Simulation summary

* VN (Fm-3m): LDA volume of the unit cell (Z = 4) 66.12 Å³
* HfZr3GeSi (C2): PBEsol volume of the unit cell (12 atoms) 227.8 Å³